{"compound": "TiTaTc₂", "space_group": "Fm3̄m", "system": "spin-orbit: if heavy", "method": "Ziman's formula (on r2SCAN's electron-phonon coupling, with PBEsol's spin-orbit correction)", "rise of the phonon-limited resistivity with temperature at 300 K in r2SCAN, with any correction for spin-orbit coupling [% per K]": 0.384}
{"compound": "Pt₃TeSe₂", "space_group": "P3̄m1", "system": "spin-orbit: if heavy", "method": "Ziman's formula (on r2SCAN's electron-phonon coupling, with PBEsol's spin-orbit correction)", "rise of the phonon-limited resistivity with temperature at 300 K in r2SCAN, with any correction for spin-orbit coupling [% per K]": 0.351}